Computed values

Task: estimate the r2SCAN meta-GGA result for NaLiSe (F-43m, no. 216).
Answer: m_e* 0.29 m₀

Task: estimate the r2SCAN meta-GGA result for Tl2SnO3 (Pnma).
Answer: m_e* 0.34 m₀